Simulation summary

r2SCAN meta-GGA predicts that V₃BC₃ (Imm2) has a unit cell volume (Z = 2) of 111.6 Å³ and a volume per atom of 7.969 Å³.

r2SCAN meta-GGA predicts that Ba2YAlO5 (P21/c) has a cell volume V of 578.9 Å³ and a number of formula units Z of 4.

r2SCAN+rVV10 gives Sc2Te3 (R-3) a volume of the unit cell (hexagonal axes, 30 atoms) of 898.8 Å³ and a volume per atom of 29.96 Å³.

DFT (PBEsol) gives the Co-Cu-Ti compound Co₅CuTi₆ (Cmmm) a cell volume V of 309.4 Å³ and a number of atoms in the cell of 24.